Simulation summary

SrCa2N2 in No. 164, conduction electrons; r²SCAN + spin-orbit coupling; Seebeck coefficient at 300 K and a carrier concentration of 1e+18 cm⁻³: -405 μV/K; Seebeck coefficient at 300 K and a carrier concentration of 1e+19 cm⁻³: -242 μV/K; Seebeck coefficient at 300 K and a carrier concentration of 1e+20 cm⁻³: -166 μV/K; Seebeck coefficient at 300 K and a carrier concentration of 1e+21 cm⁻³: -88 μV/K